Simulation summary

formula & space group & case & method & remark & result \\
\hline
ordered Hf$_{0.5}$Zr$_{0.5}$O$_2$ & P$\bar{1}$ & Al$_{Hf}$ center & HSE06 & - & trap level E$_t$ − E$_v$ (-/+) 1.21 eV; trap depth E$_c$ − E$_t$ (-/+) 4.22 eV \\
InAlN2 & I-42d & N on Al's site & r2SCAN with HSE06 band edges & - & trap level E$_t$ − E$_v$ (+/2+) 1.16 eV; trap depth E$_c$ − E$_t$ (+/2+) 1.37 eV; trap level E$_t$ − E$_v$ (0/+) 2.33 eV; trap depth E$_c$ − E$_t$ (0/+) 0.20 eV \\
Cd2SnGeP4 & I-4 & Sn vacancy & HSE06 & further charges may be stable & trap level E$_t$ − E$_v$ (0/2+) 0.46 eV; trap depth E$_c$ − E$_t$ (0/2+) 0.94 eV \\
chalcopyrite zinc tin nitride & - & Sn$_{i}$ center & HSE06 & further charges may be stable & trap level E$_t$ − E$_v$ (3+/4+) 1.05 eV; trap depth E$_c$ − E$_t$ (3+/4+) 0.12 eV; trap level E$_t$ − E$_v$ (2+/3+) 1.11 eV; trap depth E$_c$ − E$_t$ (2+/3+) 0.07 eV; trap level E$_t$ − E$_v$ (+/2+) 1.14 eV; trap depth E$_c$ − E$_t$ (+/2+) 0.03 eV \\
antimony thiophosphate (SbPS$_4$) & P$\bar{1}$ & Mg$_{Sb}$ center, site 2i at 0.14 0.98 0.34 & r2SCAN+rVV10 with HSE06 band edges & further charges may be stable & trap level E$_t$ − E$_v$ (-/+) 0.55 eV; trap depth E$_c$ − E$_t$ (-/+) 2.20 eV \\
α-MoO3 & Pnma & Sb on Mo's site & r2SCAN+rVV10 with HSE06 band edges & - & trap level E$_t$ − E$_v$ (2+/3+) 0.38 eV; trap depth E$_c$ − E$_t$ (2+/3+) 2.90 eV; trap level E$_t$ − E$_v$ (+/2+) 0.97 eV; trap depth E$_c$ − E$_t$ (+/2+) 2.31 eV; trap level E$_t$ − E$_v$ (0/+) 1.07 eV; trap depth E$_c$ − E$_t$ (0/+) 2.21 eV \\
La$_2$ZnPdO$_6$ & P2$_1$/c & Va$_{O}$ center, site 4e at 0.34 0.21 0.05 & r2SCAN with HSE06 band edges & - & trap level E$_t$ − E$_v$ (0/+) 1.66 eV; trap depth E$_c$ − E$_t$ (0/+) 1.28 eV \\
Hf2N2Se & P63/mmc & F on Se's site & HSE06 & - & trap level E$_t$ − E$_v$ (0/+) 1.46 eV; trap depth E$_c$ − E$_t$ (0/+) 0.01 eV \\
SrMg$_2$S$_3$ & P$\bar{3}$m1 & Ni$_{Mg}$ center & r2SCAN with HSE06 band edges & - & trap level E$_t$ − E$_v$ (+/2+) 0.30 eV; trap depth E$_c$ − E$_t$ (+/2+) 3.23 eV; trap level E$_t$ − E$_v$ (0/+) 0.56 eV; trap depth E$_c$ − E$_t$ (0/+) 2.98 eV; trap level E$_t$ − E$_v$ (-/0) 2.42 eV; trap depth E$_c$ − E$_t$ (-/0) 1.12 eV \\
ordered MgSnAs$_{1.5}$P$_{0.5}$ & C2 & Va$_{Sn}$ center & HSE06 & further charges may be stable & trap level E$_t$ − E$_v$ (+/2+) 0.29 eV; trap depth E$_c$ − E$_t$ (+/2+) 1.19 eV; trap level E$_t$ − E$_v$ (0/+) 0.34 eV; trap depth E$_c$ − E$_t$ (0/+) 1.14 eV \\
magnesium selenate (MgSeO$_4$) & Cmcm & F$_{O}$ center, site 8f at 0 0.24 0.04 & r2SCAN with HSE06 band edges & - & trap level E$_t$ − E$_v$ (0/+) 2.43 eV; trap depth E$_c$ − E$_t$ (0/+) 2.92 eV; trap level E$_t$ − E$_v$ (-/0) 2.82 eV; trap depth E$_c$ − E$_t$ (-/0) 2.52 eV \\
SrLuCuS$_3$ & Cmcm & Cu$_{Lu}$ center & r2SCAN with HSE06 band edges & further charges may be stable & trap level E$_t$ − E$_v$ (2-/-) 0.99 eV; trap depth E$_c$ − E$_t$ (2-/-) 1.28 eV \\
barium magnesium tantalum oxide (Ba$_3$MgTa$_2$O$_9$) & P$\bar{3}$m1 & Ti$_{Ta}$ center & HSE06 & - & trap level E$_t$ − E$_v$ (-/+) 0.92 eV; trap depth E$_c$ − E$_t$ (-/+) 3.94 eV \\
LiTlS & P4/nmm & Tl$_{S}$ center & r2SCAN+rVV10 with HSE06 band edges & further charges may be stable & trap level E$_t$ − E$_v$ (2+/3+) 0.93 eV; trap depth E$_c$ − E$_t$ (2+/3+) 0.58 eV; trap level E$_t$ − E$_v$ (+/2+) 1.14 eV; trap depth E$_c$ − E$_t$ (+/2+) 0.36 eV; trap level E$_t$ − E$_v$ (-/+) 1.50 eV; trap depth E$_c$ − E$_t$ (-/+) 0.01 eV \\
β-ruthenium tetraphosphide & - & C$_{P}$ center, site 2i at 0.27 0.43 0.45 & r2SCAN with HSE06 band edges & further charges may be stable & trap level E$_t$ − E$_v$ (-/+) 0.84 eV; trap depth E$_c$ − E$_t$ (-/+) 1.08 eV \\
Ti$_3$Sn$_7$O$_{20}$ & Cmmm & Al$_{Sn}$ center, site 2c at 0.5 0 0.5 & HSE06 & further charges may be stable & trap level E$_t$ − E$_v$ (-/0) 0.43 eV; trap depth E$_c$ − E$_t$ (-/0) 3.28 eV \\